Calculations on cubic AuCr2S4 in Fd-3m, cubic with r2SCAN yield a 11 component of the elastic stiffness tensor in Voigt notation of 119 GPa, a 12 component of the elastic stiffness tensor in Voigt notation of 84.7 GPa and a 44 component of the elastic stiffness tensor in Voigt notation of 31.7 GPa. With r²SCAN+rVV10, we obtain for monoclinic Ba2Sr3Sb4 in P21/c, monoclinic a 11 component of the elastic stiffness tensor in Voigt notation of 54.2 GPa, a 12 component of the elastic stiffness tensor in Voigt notation of 17.1 GPa, a 13 component of the elastic stiffness tensor in Voigt notation of 22.0 GPa, a 22 component of the elastic stiffness tensor in Voigt notation of 65.5 GPa, a 23 component of the elastic stiffness tensor in Voigt notation of 24.2 GPa and a 33 component of the elastic stiffness tensor in Voigt notation of 69.2 GPa. With r²SCAN+U, we obtain for monoclinic TlCo3O6 in C2/m, monoclinic a 11 component of the elastic stiffness tensor in Voigt notation of 317 GPa, a 12 component of the elastic stiffness tensor in Voigt notation of 84.7 GPa, a 13 component of the elastic stiffness tensor in Voigt notation of 65.6 GPa, a 22 component of the elastic stiffness tensor in Voigt notation of 329 GPa, a 23 component of the elastic stiffness tensor in Voigt notation of 69.2 GPa and a 33 component of the elastic stiffness tensor in Voigt notation of 209 GPa. Calculations on Fe2Ni2Pd3 in C2/m with r2SCAN yield a 11 component of the elastic stiffness tensor in Voigt notation of 254 GPa, a 12 component of the elastic stiffness tensor in Voigt notation of 166 GPa, a 13 component of the elastic stiffness tensor in Voigt notation of 121 GPa, a 22 component of the elastic stiffness tensor in Voigt notation of 236 GPa, a 23 component of the elastic stiffness tensor in Voigt notation of 152 GPa and a 33 component of the elastic stiffness tensor in Voigt notation of 289 GPa. With r2SCAN, we obtain for tetragonal ScCo4Sn6 in I-42m, tetragonal a 11 component of the elastic stiffness tensor in Voigt notation of 203 GPa, a 12 component of the elastic stiffness tensor in Voigt notation of 59.0 GPa, a 13 component of the elastic stiffness tensor in Voigt notation of 73.7 GPa, a 33 component of the elastic stiffness tensor in Voigt notation of 214 GPa, a 44 component of the elastic stiffness tensor in Voigt notation of 61.6 GPa and a 66 component of the elastic stiffness tensor in Voigt notation of 33.3 GPa. With r²SCAN+rVV10, we obtain for triclinic C8H7BaNO5 in P-1, triclinic a 11 component of the elastic stiffness tensor in Voigt notation of 28.8 GPa, a 12 component of the elastic stiffness tensor in Voigt notation of 22.8 GPa, a 13 component of the elastic stiffness tensor in Voigt notation of 20.5 GPa, a 22 component of the elastic stiffness tensor in Voigt notation of 77.7 GPa, a 23 component of the elastic stiffness tensor in Voigt notation of 24.7 GPa and a 33 component of the elastic stiffness tensor in Voigt notation of 89.8 GPa. Calculations on monoclinic V2H in C2/m, monoclinic with r2SCAN (remark: elastically unstable) yield a 11 component of the elastic stiffness tensor in Voigt notation of 294 GPa, a 12 component of the elastic stiffness tensor in Voigt notation of 142 GPa, a 13 component of the elastic stiffness tensor in Voigt notation of 173 GPa, a 22 component of the elastic stiffness tensor in Voigt notation of 311 GPa, a 23 component of the elastic stiffness tensor in Voigt notation of 155 GPa and a 33 component of the elastic stiffness tensor in Voigt notation of 294 GPa. With r2SCAN, we obtain for tetragonal Nb6MoNi in I4/mmm, tetragonal a 11 component of the elastic stiffness tensor in Voigt notation of 278 GPa, a 12 component of the elastic stiffness tensor in Voigt notation of 168 GPa, a 13 component of the elastic stiffness tensor in Voigt notation of 140 GPa, a 33 component of the elastic stiffness tensor in Voigt notation of 273 GPa, a 44 component of the elastic stiffness tensor in Voigt notation of 59.1 GPa and a 66 component of the elastic stiffness tensor in Voigt notation of 52.7 GPa. With r2SCAN, we obtain for orthorhombic CaIrZnSn in Amm2, orthorhombic a 11 component of the elastic stiffness tensor in Voigt notation of 95.8 GPa, a 12 component of the elastic stiffness tensor in Voigt notation of 82.6 GPa, a 13 component of the elastic stiffness tensor in Voigt notation of 40.2 GPa, a 22 component of the elastic stiffness tensor in Voigt notation of 132 GPa, a 23 component of the elastic stiffness tensor in Voigt notation of 41.6 GPa and a 33 component of the elastic stiffness tensor in Voigt notation of 83.8 GPa. Calculations on monoclinic CuSeO3 in P21/m, monoclinic with r²SCAN+rVV10 yield a 44 component of the elastic stiffness tensor in Voigt notation of 28.3 GPa, a 55 component of the elastic stiffness tensor in Voigt notation of 11.9 GPa, a 66 component of the elastic stiffness tensor in Voigt notation of 10.9 GPa, a 15 component of the elastic stiffness tensor in Voigt notation of 0.4 GPa, a 25 component of the elastic stiffness tensor in Voigt notation of -10.3 GPa and a 35 component of the elastic stiffness tensor in Voigt notation of 8.2 GPa. With r2SCAN, we obtain for Fe2NiP in I-4 a 16 component of the elastic stiffness tensor in Voigt notation of 8.8 GPa. Calculations on triclinic Mg2FeMoO6 in P1, triclinic with r²SCAN+U yield a 24 component of the elastic stiffness tensor in Voigt notation of -9.6 GPa, a 25 component of the elastic stiffness tensor in Voigt notation of 2.1 GPa, a 26 component of the elastic stiffness tensor in Voigt notation of -5.5 GPa, a 34 component of the elastic stiffness tensor in Voigt notation of -2.9 GPa, a 35 component of the elastic stiffness tensor in Voigt notation of 10.1 GPa and a 36 component of the elastic stiffness tensor in Voigt notation of -2.7 GPa.